| Crystal | Symmetry | Method | Result |
|---|---|---|---|
| F6Li2Zr | #162 | rev-vdW-DF2 | cell volume V 100.8 Å³; number of formula units Z 1 |
| Mn4Pd3Pt | #139 | DFT-PBEsol | cell volume 222.8 Å³; number of atoms in the cell 16 |
| Hf3TiO8 | I-42m | MACE-MPA-0 (machine-learned potential) | volume of the conventional unit cell 265.3 Å³; number of formula units Z 2 |
| Pt6InGa5 | P-62m | DFT-r2SCAN | cell volume V 208.2 Å³; number of formula units Z 1; volume per atom 17.35 Å³ |
| Eu3(BO3)2 | C2/c | DFT-r2SCAN | cell volume (Z = 4) 592.2 Å³ |
| Ge3NiPt2Ti3 | #156 | r²SCAN-L | unit-cell volume 151.6 Å³; number of atoms in the cell 9; volume per atom 16.84 Å³ |
| double perovskite O6Sr2TaY | - | DFT-PBEsol | volume of the conventional unit cell (20 atoms) 277.5 Å³ |
| Mg5Pd6Si | #65 | DFT-r2SCAN | unit cell volume 367.0 Å³; number of formula units Z 2 |